Simulation summary

Within DFT-r2SCAN, Ca2Ir2Sn (Immm, #71) is found to have an absorption cross section per particle volume (C_abs/V) for a small sphere immersed in water, 400 to 700 nm of 14 μm²/μm³ and an absorption cross section per particle volume (C_abs/V) for a small sphere immersed in water, 700 to 1350 nm of 6.2 μm²/μm³.

Within DFT-r2SCAN, CoNi9Ti2 (P4/mmm, #123) is found to have an absorption cross section per particle volume (C_abs/V) for a small sphere immersed in water, 400 to 700 nm of 8.9 μm²/μm³ and an absorption cross section per particle volume (C_abs/V) for a small sphere immersed in water, 700 to 1350 nm of 2.3 μm²/μm³.

Al2CrV5 (I4/mmm, #139) was studied in DFT-r2SCAN, where its absorption cross section per particle volume (C_abs/V) for a small sphere immersed in water, 400 to 700 nm equals 9.7 μm²/μm³ and its absorption cross section per particle volume (C_abs/V) for a small sphere immersed in water, 700 to 1350 nm equals 2.8 μm²/μm³.

MnCu4Al (Cmmm) was studied in DFT-r2SCAN, where its absorption cross section per particle volume (C_abs/V) for a small sphere immersed in water, 400 to 700 nm equals 20 μm²/μm³ and its absorption cross section per particle volume (C_abs/V) for a small sphere immersed in water, 700 to 1350 nm equals 5.9 μm²/μm³.

NbRh (P2/m, #10) was studied in DFT-r2SCAN, where its absorption cross section per particle volume (C_abs/V) for a small sphere immersed in water, 400 to 700 nm equals 11 μm²/μm³ and its absorption cross section per particle volume (C_abs/V) for a small sphere immersed in water, 700 to 1350 nm equals 3.9 μm²/μm³.

PdRhTa (Cmcm, #63) was studied in DFT-r2SCAN, where its absorption cross section per particle volume (C_abs/V) for a small sphere immersed in water, 400 to 700 nm equals 7.8 μm²/μm³ and its absorption cross section per particle volume (C_abs/V) for a small sphere immersed in water, 700 to 1350 nm equals 3.5 μm²/μm³.

Within DFT-r2SCAN, Y2CoAl4Si2 (I4/mmm) is found to have an absorption cross section per particle volume (C_abs/V) for a small sphere immersed in water, 400 to 700 nm of 11 μm²/μm³ and an absorption cross section per particle volume (C_abs/V) for a small sphere immersed in water, 700 to 1350 nm of 5.5 μm²/μm³.

Within DFT-r2SCAN, ScWB4 (P6/mmm) is found to have an absorption cross section per particle volume (C_abs/V) for a small sphere immersed in water, 400 to 700 nm of 15 μm²/μm³ and an absorption cross section per particle volume (C_abs/V) for a small sphere immersed in water, 700 to 1350 nm of 5.4 μm²/μm³.

Within DFT-r2SCAN, Ag3Ga8Al2 (C2/m) is found to have an absorption cross section per particle volume (C_abs/V) for a small sphere immersed in water, 400 to 700 nm of 7.0 μm²/μm³ and an absorption cross section per particle volume (C_abs/V) for a small sphere immersed in water, 700 to 1350 nm of 2.1 μm²/μm³.

Within DFT-r2SCAN, Ga5Ir2Sr (Immm, #71) is found to have an absorption cross section per particle volume (C_abs/V) for a small sphere immersed in water, 400 to 700 nm of 20 μm²/μm³ and an absorption cross section per particle volume (C_abs/V) for a small sphere immersed in water, 700 to 1350 nm of 6.1 μm²/μm³.

Within DFT-r2SCAN, Ir5Sc4Zn (P4/mmm, #123) is found to have an absorption cross section per particle volume (C_abs/V) for a small sphere immersed in water, 400 to 700 nm of 20 μm²/μm³ and an absorption cross section per particle volume (C_abs/V) for a small sphere immersed in water, 700 to 1350 nm of 4.4 μm²/μm³.

Within DFT-r2SCAN, Li5ScSn6 (P2/m, #10) is found to have an absorption cross section per particle volume (C_abs/V) for a small sphere immersed in water, 400 to 700 nm of 14 μm²/μm³ and an absorption cross section per particle volume (C_abs/V) for a small sphere immersed in water, 700 to 1350 nm of 3.6 μm²/μm³.

B2CaLaPd2Pt6 (P6/mmm, #191) was studied in DFT-r2SCAN, where its absorption cross section per particle volume (C_abs/V) for a small sphere immersed in water, 400 to 700 nm equals 15 μm²/μm³ and its absorption cross section per particle volume (C_abs/V) for a small sphere immersed in water, 700 to 1350 nm equals 4.1 μm²/μm³.

Within DFT-r2SCAN, TiVCo2 (P4/mmm) is found to have an absorption cross section per particle volume (C_abs/V) for a small sphere immersed in water, 400 to 700 nm of 6.9 μm²/μm³ and an absorption cross section per particle volume (C_abs/V) for a small sphere immersed in water, 700 to 1350 nm of 4.5 μm²/μm³.

Within DFT-r2SCAN, AlCrRu2 (P4/mmm, #123) is found to have an absorption cross section per particle volume (C_abs/V) for a small sphere immersed in water, 400 to 700 nm of 10 μm²/μm³ and an absorption cross section per particle volume (C_abs/V) for a small sphere immersed in water, 700 to 1350 nm of 3.4 μm²/μm³.

Ag8Pd4Sr (I4/mmm, #139) was studied in DFT-r2SCAN, where its absorption cross section per particle volume (C_abs/V) for a small sphere immersed in water, 400 to 700 nm equals 26 μm²/μm³ and its absorption cross section per particle volume (C_abs/V) for a small sphere immersed in water, 700 to 1350 nm equals 5.5 μm²/μm³.

Ge2OSr2Y2 (I4/mmm, #139) was studied in DFT-r2SCAN, where its absorption cross section per particle volume (C_abs/V) for a small sphere immersed in water, 400 to 700 nm equals 16 μm²/μm³ and its absorption cross section per particle volume (C_abs/V) for a small sphere immersed in water, 700 to 1350 nm equals 5.0 μm²/μm³.

Within DFT-r2SCAN, PdRhZn2 (P4/mmm, #123) is found to have an absorption cross section per particle volume (C_abs/V) for a small sphere immersed in water, 400 to 700 nm of 20 μm²/μm³ and an absorption cross section per particle volume (C_abs/V) for a small sphere immersed in water, 700 to 1350 nm of 6.1 μm²/μm³.

Within DFT-r2SCAN, CuPd2Sc3 (P-3m1, #164) is found to have an absorption cross section per particle volume (C_abs/V) for a small sphere immersed in water, 400 to 700 nm of 30 μm²/μm³ and an absorption cross section per particle volume (C_abs/V) for a small sphere immersed in water, 700 to 1350 nm of 6.9 μm²/μm³.

Ir2Y (P63/mmc, #194) was studied in DFT-r2SCAN, where its absorption cross section per particle volume (C_abs/V) for a small sphere immersed in water, 400 to 700 nm equals 11 μm²/μm³ and its absorption cross section per particle volume (C_abs/V) for a small sphere immersed in water, 700 to 1350 nm equals 3.6 μm²/μm³.

YbHgF4 (P4/mmm) was studied in DFT-r2SCAN, where its absorption cross section per particle volume (C_abs/V) for a small sphere immersed in water, 400 to 700 nm equals 2.2 μm²/μm³ and its absorption cross section per particle volume (C_abs/V) for a small sphere immersed in water, 700 to 1350 nm equals 15 μm²/μm³.

GaSn4Te5 (Immm, #71) was studied in r2SCAN+rVV10, where its absorption cross section per particle volume (C_abs/V) for a small sphere immersed in water, 400 to 700 nm equals 8.7 μm²/μm³ and its absorption cross section per particle volume (C_abs/V) for a small sphere immersed in water, 700 to 1350 nm equals 1.3 μm²/μm³.

Within DFT-r2SCAN, AcCu2Ni3 (P6/mmm, #191) is found to have an absorption cross section per particle volume (C_abs/V) for a small sphere immersed in water, 400 to 700 nm of 15 μm²/μm³ and an absorption cross section per particle volume (C_abs/V) for a small sphere immersed in water, 700 to 1350 nm of 4.1 μm²/μm³.

D024 Pd3Th was studied in DFT-r2SCAN, where its absorption cross section per particle volume (C_abs/V) for a small sphere immersed in water, 400 to 700 nm equals 7.8 μm²/μm³ and its absorption cross section per particle volume (C_abs/V) for a small sphere immersed in water, 700 to 1350 nm equals 3.5 μm²/μm³.

GaPt2TiZn2 (Pmc21, #26) was studied in DFT-r2SCAN, where its absorption cross section per particle volume (C_abs/V) for a small sphere immersed in water, 400 to 700 nm equals 12 μm²/μm³ and its absorption cross section per particle volume (C_abs/V) for a small sphere immersed in water, 700 to 1350 nm equals 4.6 μm²/μm³.

Within DFT-r2SCAN, Mg3NiIn (Pmma) is found to have an absorption cross section per particle volume (C_abs/V) for a small sphere immersed in water, 400 to 700 nm of 11 μm²/μm³ and an absorption cross section per particle volume (C_abs/V) for a small sphere immersed in water, 700 to 1350 nm of 3.3 μm²/μm³.

Ag3Ba (Pnma, #62) was studied in DFT-r2SCAN, where its absorption cross section per particle volume (C_abs/V) for a small sphere immersed in water, 400 to 700 nm equals 32 μm²/μm³ and its absorption cross section per particle volume (C_abs/V) for a small sphere immersed in water, 700 to 1350 nm equals 7.1 μm²/μm³.

Within DFT-r2SCAN, SrAu8Bi3 (R3m) is found to have an absorption cross section per particle volume (C_abs/V) for a small sphere immersed in water, 400 to 700 nm of 12 μm²/μm³ and an absorption cross section per particle volume (C_abs/V) for a small sphere immersed in water, 700 to 1350 nm of 3.5 μm²/μm³.

Within DFT-r2SCAN, Ag4AuZn10 (C2/m) is found to have an absorption cross section per particle volume (C_abs/V) for a small sphere immersed in water, 400 to 700 nm of 14 μm²/μm³ and an absorption cross section per particle volume (C_abs/V) for a small sphere immersed in water, 700 to 1350 nm of 1.6 μm²/μm³.

ordered In0.5Ga0.5Sn (P4/mmm, #123) was studied in DFT-r2SCAN, where its absorption cross section per particle volume (C_abs/V) for a small sphere immersed in water, 400 to 700 nm equals 4.3 μm²/μm³ and its absorption cross section per particle volume (C_abs/V) for a small sphere immersed in water, 700 to 1350 nm equals 1.2 μm²/μm³.

Within DFT-r2SCAN, As2CuTi (P4/nmm, #129) is found to have an absorption cross section per particle volume (C_abs/V) for a small sphere immersed in water, 400 to 700 nm of 12 μm²/μm³ and an absorption cross section per particle volume (C_abs/V) for a small sphere immersed in water, 700 to 1350 nm of 3.6 μm²/μm³.

AlCu7 (Fm-3m, #225) was studied in DFT-r2SCAN, where its absorption cross section per particle volume (C_abs/V) for a small sphere immersed in water, 400 to 700 nm equals 28 μm²/μm³ and its absorption cross section per particle volume (C_abs/V) for a small sphere immersed in water, 700 to 1350 nm equals 1.4 μm²/μm³.